Simulation summary

At the r²SCAN level, a disordered solid solution of Ge0.973C0.027 (Fd-3m) shows a volume of 22.1 Å³ per atom. At the r²SCAN+D4 level, Au2TeS (Cm) shows a net moment of 0.00 μB per atom. According to PBEsol+DMFT, MoCrPt6 (P4/mmm) (+3% biaxial strain in the (100) plane, other dimensions held) has a largest lasting moment of a d shell in the paramagnet of 4.140 μB and a largest instantaneous moment of a d shell of 4.258 μB. According to r²SCAN, Rh6IrCu (C2/m) has a colour CIELAB (L*) of 92, a colour CIELAB (a*) of 0.00, a colour CIELAB (b*) of 3 and a colour CIELAB (C*) of 3.